Computed values

TiAl2 [P-3m1, #164] by GGA-PBE → unit-cell volume 50.13 Å³, number of atoms in the cell 3